Computed values

CuCoMo$_{2}$Nb$_{2}$Ti$_{2}$ [P-4m2] by AM05 => net moment 0.25 μB/formula unit
Co$_{2}$VTiP$_{2}$ [P-4m2] by r2SCAN+SOC (remark: another spin order may be lower) => total spin moment per formula unit 1.00 μB